Computed values

With PBE, we obtain for InGaScAlO6 (space group Cm) a unit-cell volume of 236.5 Å³ and a number of formula units Z of 2.
Calculations on monoclinic Al<sub>2</sub>NbO<sub>8</sub>Ta (space group Cm) with MACE-MPA-0 (machine-learned potential) yield a unit cell volume of 296.8 Å³, a number of formula units Z of 2 and a volume per atom of 12.37 Å³.
With r2SCAN, we obtain for rhombohedral Ba<sub>2</sub>CeO<sub>6</sub>Po (space group R-3) a cell volume V (hexagonal axes) of 512.1 Å³, a number of formula units Z of 3 and a volume per atom of 17.07 Å³.
Calculations on Hf3MoN4 (space group Cmmm) with PET-MAD-S 1.6 (machine-learned potential) yield a unit-cell volume of 179.7 Å³ and a number of atoms in the cell of 16.